Computed values

| compound | symmetry | functional | result |
|---|---|---|---|
| WCrFe | Imma, No. 74 | r2SCAN | conventional cell volume (Z = 4) 152.6 Å³ |
| PbZr11N16 | Pm, No. 6 | r2SCAN | conventional cell volume (28 atoms) 352.5 Å³ |
| NiAs-type MoN | P6_3/mmc, No. 194 | PET-OMAD-S (machine-learned potential) | conventional cell volume 39.22 Å³; number of atoms in the cell 4; volume per atom 9.805 Å³ |
| CdCl2-type NiCl2 | R-3m, No. 166 | PBEsol | conventional cell volume (hexagonal axes) 183.6 Å³; number of atoms in the cell 9 |
| Cd4S3Se | Pmm2, No. 25 | r2SCAN | conventional cell volume 209.6 Å³; number of atoms in the cell 8 |
| Hf3Mn | P4/mmm, No. 123 | PET-OMat-S (machine-learned potential) | conventional cell volume (4 atoms) 75.83 Å³ |
| Ag5Sn | P2/m, No. 10 | PBEsol | conventional cell volume 105.7 Å³; number of atoms in the cell 6 |
| Mg5Se3Te2 | R3m, No. 160 | Hartree-Fock+SOC | conventional cell volume (hexagonal axes) 918.6 Å³; number of formula units Z 3; volume per atom 30.62 Å³ |